DFT results

| crystal | space group | functional | remark | formation energy [eV per atom] | experiment |
|---|---|---|---|---|---|
| hafnium molybdenum oxide (HfMoO₅) | P4₁2₁2 | r2SCAN+rVV10 | - | -2.76 | - |
| Cd₄S₃Se | I4/mmm | DFT (LDA) | doubtful: it includes the strain energy of another functional's geometry | -0.54 | - |
| CuCl | Pa-3 | DFT (r2SCAN) | - | -0.53 | CuCl (zincblende, F-43m): formation enthalpy -134.7 kJ/mol (298 K) |
| Ga₄AlBN₆ | R3 | DFT (PBEsol) | - | -0.73 | - |